DFT results

r²SCAN run on Y3Ru2Al9 (No. 71) finished: electric field gradient (EFG) V_zz at ruthenium nuclei = -4.84 ×10²¹ V/m², electric field gradient asymmetry η at the ruthenium nucleus = 0.75, magnitude of e²qQ/h at the Ru site = 53.9 MHz, Ru NQR frequency ν_NQR (highest line) = 14.8 MHz
r²SCAN run on Y2Co3NiP4 (No. 115) finished: electric field gradient (EFG) V_zz at yttrium nuclei = -0.38 ×10²¹ V/m², electric field gradient asymmetry η at the yttrium nucleus = 0.51, electric field gradient (EFG) V_zz at nickel nuclei = -3.49 ×10²¹ V/m², electric field gradient asymmetry η at the nickel nucleus = 0.00, magnitude of e²qQ/h at the Ni site = 13.7 MHz, Ni NQR frequency ν_NQR (highest line) = 6.83 MHz
r2SCAN+rVV10 run on BaEuMgAs2 (No. 36) finished: electric field gradient (EFG) V_zz at barium nuclei = 8.13 ×10²¹ V/m², electric field gradient asymmetry η at the barium nucleus = 0.68, magnitude of e²qQ/h at the Ba site = 46.4 MHz, Ba NQR frequency ν_NQR (highest line) = 24.9 MHz, electric field gradient (EFG) V_zz at europium nuclei = 9.23 ×10²¹ V/m², electric field gradient asymmetry η at the europium nucleus = 0.15
r2SCAN+U+rVV10 run on Cs3MoCl6 (No. 163) finished: electric field gradient (EFG) V_zz at molybdenum nuclei = 0.063 ×10²¹ V/m², electric field gradient asymmetry η at the molybdenum nucleus = 0.00, magnitude of e²qQ/h at the Mo site = 0.033 MHz, Mo NQR frequency ν_NQR (highest line) = 0.010 MHz, electric field gradient (EFG) V_zz at chlorine nuclei = 10.6 ×10²¹ V/m², electric field gradient asymmetry η at the chlorine nucleus = 0.07